First-principles data

crystal  space group  method  result
Te4AsP3Se2  Cm, #8  optB86b-vdW  unit-cell volume (20 atoms) 498.2 Å³
TiSn7O16 (titanium tin oxide)  Cmmm, #65  r2SCAN meta-GGA  unit-cell volume 570.2 Å³; number of atoms in the cell 48; volume per atom 11.88 Å³